Task: estimate the HSE06+D3 result for C8H4As2 in P21/c.
Answer: unit cell volume 441.9 Å³ and number of formula units Z 2

Q: What does GGA-PBE give for lanthanum lutetium oxide in P21/m?
A: The unit cell volume is 148.3 Å³, the number of atoms in the cell is 10 and the volume per atom is 14.83 Å³.

Task: estimate the HSE12s result for Li3SbTe4 in I-42m.
Answer: unit cell volume 514.5 Å³ and number of atoms in the cell 16

Q: What does r²SCAN give for Mg3GaN in Pm-3m?
A: The unit cell volume is 77.25 Å³ and the number of atoms in the cell is 5.

Task: estimate the GGA-PBE result for PrCu5Fe4Ge4 in I4/mcm.
Answer: unit cell volume 803.6 Å³ and number of formula units Z 4

Q: What does r²SCAN+rVV10 give for FeB-type YPt in Pnma?
A: The unit cell volume (Z = 4) is 174.2 Å³.

Q: What does optB86b-vdW give for RbKI2O6 in Pm?
A: The unit cell volume is 176.1 Å³ and the number of atoms in the cell is 10.

Task: estimate the SG4 result for Pd2AuAl in P4/mmm.
Answer: unit cell volume (4 atoms) 59.19 Å³ and volume per atom 14.80 Å³